| Crystal | Symmetry | Functional | Magnetic moment [μB/formula unit] |
|---|---|---|---|
| NaYCd2Te2Se2 | R-3m | r²SCAN+rVV10 | 0.00 |